Computed values

Task: estimate the DFT-r2SCAN result for Na3Nb2O9Ta (Amm2).
Answer: unit-cell volume (30 atoms) 371.9 Å³

Task: estimate the MACE-MPA-0 (machine-learned potential) result for Ga6S2Te3 (C2/m).
Answer: volume of the conventional unit cell (22 atoms) 516.9 Å³

Q: What does MACE-MPA-0 (machine-learned potential) give for Be4CsP3 (P4/mmm)?
A: The cell volume V is 136.0 Å³ and the number of atoms in the cell is 8.

Task: estimate the DFT-r2SCAN result for K2CuMnS4 (Fddd).
Answer: conventional cell volume 1553 Å³ and number of formula units Z 8

Task: estimate the PBE+D3 result for monoclinic Al2O4Sr.
Answer: volume of the unit cell (28 atoms) 385.3 Å³

Q: What does PBE+U give for Cs2F6NiTl (Fm-3m)?
A: The volume of the conventional unit cell (40 atoms) is 730.4 Å³.

Q: What does DFT-r2SCAN give for RuGa2 (Fddd)?
A: The unit cell volume is 336.0 Å³ and the number of atoms in the cell is 24.

Task: estimate the DFT-r2SCAN result for NbReTi2 (F-43m).
Answer: cell volume (16 atoms) 263.0 Å³